DFT results

Formula, Symmetry, Method, Remark, "E_mix (ref. LaCO3F and YCO3F, both P-62m) [meV atom⁻¹]"
C3F3La2O9Y, "Amm2, No. 38", PBEsol, doubtful: the cell and its end members may not have kept one structure, 6.407